{"formula": "YRhSn", "sg": "P6̄2m, no. 189", "xc": "r2SCAN", "mean Bader basin volume (Y) [Å³]": 15.2, "mean Bader basin volume (Rh) [Å³]": 24.0, "mean Bader basin volume (Sn) [Å³]": 23.6}
{"formula": "PbBi₆Te₁₀", "sg": "R3̄m, no. 166", "xc": "r2SCAN+rVV10", "shear modulus [GPa]": 19.2, "Young's modulus [GPa]": 47.7, "Poisson ratio": 0.24, "density [g/cm³]": 7.66, "hydrostatic bulk modulus [GPa]": 29.1, "universal anisotropy index": 1.7}
{"formula": "ZrRh₆Al", "sg": "P4/mmm, no. 123", "xc": "PBEsol", "volume [Å³ per atom]": 14.3}
{"formula": "Ca₃Sm₂UP₆", "sg": "C2/m, no. 12", "xc": "r2SCAN", "remark": "4f levels left out", "energy above hull [meV/atom]": 34, "density [g/cm³]": 4.84}
{"formula": "1T-VSe2", "sg": "P-3m1", "xc": "HSE06", "spin moment of V [μB]": 1.30}
{"formula": "Sr₂Au₇Bi", "sg": "P4̄m2, no. 115", "xc": "r2SCAN", "mean interband ε2 from 800 to 2500 nm": 38}
{"formula": "MnInO3", "sg": "P63cm", "xc": "r2SCAN+U shifted to the HSE06 gap", "refractive index at long wavelengths": 2.15, "electronic permittivity": 4.63, "refractive index at 589 nm": 2.28, "birefringence at long wavelengths": 0.106, "birefringence at 589 nm": 0.063, "onset of direct absorption at 1 per μm [eV]": 2.50}
{"formula": "BaAgIn₃", "sg": "I4mm, no. 107", "xc": "r2SCAN", "formation energy [eV per atom]": -0.47}